Compound	Space group	Case	Functional	Remark	Result
Sn3S2Se4	P3m1	-1% uniaxial strain along [0001]	HSE06+D3(BJ)	-	volume 23.5 Å³/atom
tetragonal NaEu4S5	No. 87	151Eu Mössbauer parameters	r²SCAN+rVV10	-	isomer shift against EuF3 (Eu) -8.5 mm/s; quadrupole coupling (Eu) -1.20 mm/s; field gradient Vzz (Eu) -0.96 ×10²¹ V/m²; field gradient's asymmetry (Eu) 0.09
rhombohedral In4GaAsSb4	No. 160	under an applied pressure of 1.5 GPa	DFT (PBEsol)	without LO-TO splitting	highest zone-center phonon frequency 213 cm-1
monoclinic Hg2P3Cl	No. 15	-	DFT (r2SCAN)	-	mean Bader charge (Hg) 0.40 e; mean Bader charge (P) -0.05 e; mean Bader charge (Cl) -0.67 e